Simulation summary

Formula  Space group  Case  Functional  Sb Mössbauer isomer shift with respect to InSb [mm/s]  e²qQ for Sb [mm/s]  Electric field gradient V_zz at Sb [×10²¹ V/m²]  Asymmetry parameter η of the Sb EFG tensor
Li8Sb2Te  Immm, #71  antimony-121 Mössbauer spectra  r2SCAN  2.03  1.85  -4.22  0.79